Computed values

r2SCAN+rVV10 run on InTeCl(110) surface (space group P21/c, #14), top layer Cl, then TeCl finished: occupied surface-state level above the bulk VBM = 0.45 eV, azimuthally averaged tensile surface stress = -0.2 N/m
r2SCAN+U run on BaFeF4 (barium iron fluoride) (space group Cmc21, #36), (100) facet, top layer half a layer of BaFeF4, then BaFeF4 finished: occupied surface-state level above the bulk VBM = 0.13 eV, unoccupied surface-state position below the conduction band edge = 0.33 eV, azimuthally averaged tensile surface stress = 0.5 N/m
r²SCAN run on M'-type GdTaO4(010) surface, top layer 2 O, then Gd finished: occupied surface-state level above the bulk VBM = 0.11 eV, azimuthally averaged tensile surface stress = 1.3 N/m
r2SCAN+U run on MnCrGeO6(110) surface (space group P42nm, #102), top layer 3 O, then Mn2Cr2Ge2O6 finished: occupied surface-state level above the bulk VBM = 0.14 eV, azimuthally averaged tensile surface stress = 1.4 N/m
r2SCAN+U run on orthorhombic CaMnO3(001) surface, top layer 2 O, then O finished: occupied surface-state level above the bulk VBM = 0.30 eV, azimuthally averaged tensile surface stress = 0.7 N/m
r2SCAN+rVV10 run on Tl2PtCl6 (space group Fm-3m), (331) surface, ending in 2 Cl (out of TlCl3) over TlCl (out of TlCl3) and Pt finished: occupied surface-state level above the bulk VBM = 0.15 eV, azimuthally averaged tensile surface stress = 0.1 N/m
r²SCAN run on Y2ZnS4 (yttrium zinc sulfide) (space group Pnma, #62), (110) facet, top layer 2 S, then ZnS2 finished: occupied surface-state level above the bulk VBM = 0.38 eV, azimuthally averaged tensile surface stress = 0.5 N/m
r²SCAN run on BiIrSe (space group P213), (210) surface, ending in half a plane of Ir over Bi2Se2 finished: occupied surface-state level above the bulk VBM = 0.17 eV, unoccupied surface-state position below the conduction band edge = 0.20 eV, azimuthally averaged tensile surface stress = 0.3 N/m
r²SCAN run on Ba2La3Si3O12F (space group P63/m), (0001) surface, ending in half a plane of Ba over 3 O, La3Si3O6F, 3 O, 2 Ba and 3 O finished: occupied surface-state level above the bulk VBM = 0.18 eV, azimuthally averaged tensile surface stress = 0.3 N/m
r²SCAN run on T′-Nd2CuO4(103) surface (space group I4/mmm, #139), top layer half a layer of O, then O and Nd (remark: 4f levels left out) finished: occupied surface-state level above the bulk VBM = 0.18 eV, azimuthally averaged tensile surface stress = 1.0 N/m
r²SCAN run on cubic La2O3 (space group Ia-3), (111) surface, ending in 3 O over 3 O and 3 O finished: occupied surface-state level above the bulk VBM = 0.34 eV, unoccupied surface-state position below the conduction band edge = 0.30 eV, azimuthally averaged tensile surface stress = 0.4 N/m
r²SCAN run on ZnIrF6 (space group R-3), (01-12) surface, ending in F over 2 F finished: occupied surface-state level above the bulk VBM = 0.10 eV, azimuthally averaged tensile surface stress = 0.5 N/m
r²SCAN run on α-Sr3(PO4)2 (space group R-3m), (01-15) surface, ending in O over 2 O finished: occupied surface-state level above the bulk VBM = 0.32 eV, unoccupied surface-state position below the conduction band edge = 0.98 eV, azimuthally averaged tensile surface stress = 1.0 N/m
r²SCAN run on banalsite (Na2BaAl4Si4O16) (space group Iba2, #45), (100) facet, top layer O (out of AlO3), then Si, AlO2 (out of AlO3) and 2 O finished: occupied surface-state level above the bulk VBM = 1.68 eV, azimuthally averaged tensile surface stress = -1.4 N/m
r²SCAN run on BaRu2O6 (barium ruthenium oxide) (space group P-31m, #162), (10-11) facet, top layer 2 O, then Ru finished: occupied surface-state level above the bulk VBM = 0.36 eV, azimuthally averaged tensile surface stress = 0.1 N/m
r2SCAN+rVV10 run on C4H12CaO10(001) surface (space group P-1, #2), top layer half a layer of O, then 2 H finished: occupied surface-state level above the bulk VBM = 0.17 eV, azimuthally averaged tensile surface stress = 0.7 N/m